[r2SCAN+U] LiCr2TiO6 in P1, no. 1: magnetisation = 0.60 T
[DFT (r2SCAN)] ScZrPd in P4mm: magnetisation = 0.078 T, spin polarisation at Fermi level = 14 %
[r2SCAN+rVV10] La4P3 in R-3m, no. 166: magnetisation = 0.022 T, spin polarisation at Fermi level = -6 %
[DFT (r2SCAN)] Fe2Ni in C2/m, no. 12: magnetisation = 2.16 T, spin polarisation at Fermi level = -55 %
[DFT (r2SCAN)] YZrGa in P4/nmm, no. 129: magnetisation = 0.021 T, spin polarisation at Fermi level = 20 %
[DFT (r2SCAN)] Ni7Pt5 in C2/m, no. 12: magnetisation = 0.57 T, spin polarisation at Fermi level = -66 %
[DFT (r2SCAN)] Hf2MoIr in Fm-3m, no. 225: magnetisation = 0.034 T, spin polarisation at Fermi level = -30 %
[DFT (r2SCAN)] Ti2W2Mn in I4/mmm, no. 139: magnetisation = 0.27 T, spin polarisation at Fermi level = -47 %
[DFT (r2SCAN)] La2Y3Pd2 in C2/m: magnetisation = 0.030 T, spin polarisation at Fermi level = 5 %
[r2SCAN+rVV10] Y2Te in Pnma, no. 62: magnetisation = 0.070 T, spin polarisation at Fermi level = 6 %
[DFT (r2SCAN)] Ru6Cu3Sb8 in P-3m1: magnetisation = 0.018 T, spin polarisation at Fermi level = 31 %
[DFT (r2SCAN)] Fe10GaAl5 in I422: magnetisation = 1.37 T, spin polarisation at Fermi level = -34 %